Simulation summary

* Be(PF6)F (#148): r²SCAN+rVV10 unit-cell volume (hexagonal axes) 2083 Å³, number of atoms in the cell 162
* BeV2O6 (#5): r²SCAN unit cell volume (Z = 2) 251.1 Å³, volume per atom 13.95 Å³
* Y6Co2In (#71): GGA-PBEsol volume of the unit cell 875.9 Å³, number of atoms in the cell 36
* Pd3Sn4 (#2): r²SCAN conventional cell volume 144.1 Å³, number of formula units Z 1
* SrMg2O3 (#71): rigid-ion Morse (force field) unit cell volume 149.4 Å³, number of formula units Z 2, volume per atom 12.45 Å³
* HfV2H4 (#88): PET-OMat-S (machine-learned potential) volume of the unit cell 229.4 Å³, number of formula units Z 4, volume per atom 8.191 Å³
* HgZnS2 (#33): r²SCAN+rVV10 unit cell volume 355.0 Å³, number of formula units Z 4
* Ag3InF6 (R-3c): r²SCAN unit cell volume (hexagonal axes, Z = 6) 944.4 Å³, volume per atom 15.74 Å³